ThFeAl4 (space group Cmcm, No. 63), double counting: fixed, kelvin: 600, wavelength: 633 by r2SCAN+DMFT at 600 K with a fixed double counting => E_g from paramagnetic DMFT optics 0.0 eV, reflectivity at 633 nm (DMFT) 60 %, absorption coefficient at a wavelength of 633 nm from dynamical mean-field theory 76.2 per μm, ratio of DMFT to DFT optical spectral weight up to 0.5 eV 92 %, solar absorptance α_s of the smooth metallic surface (DMFT) 38 %, visible light transmittance of a 10 nm metal film (DMFT) 15 %
Co3Mn3Ge2Te4 (space group P-6m2, No. 187), double counting: fixed, bands: r2scan, kelvin: 600, wavelength: 5000 by r2SCAN+DMFT at 600 K with no U on the anions and a fixed double counting => E_g from paramagnetic DMFT optics 0.0 eV, reflectivity at 5000 nm (DMFT) 75 %, absorption coefficient at a wavelength of 5000 nm from dynamical mean-field theory 19.2 per μm, ratio of DMFT to DFT optical spectral weight up to 0.5 eV 66 %, share of incident solar energy absorbed by a flat surface in DMFT 53 %, visible light transmittance of a 10 nm metal film (DMFT) 35 %